CuCo8 [I4/mmm]
functional: r2SCAN
bulk modulus K: 205 GPa

Co3CuO4 [C2/m]
functional: r²SCAN+U
D_calc: 6.49 g cm⁻³
energy relative to competing phases: 35 meV/atom

CH3SiNO [Pnma]
functional: rVV10
average electron effective mass: 1.06 m0

PbSe3 [Pnma]
functional: r²SCAN+rVV10
interband contribution to ε_2 at 3 eV: 11
interband contribution to ε_2 at 5 eV: 8.2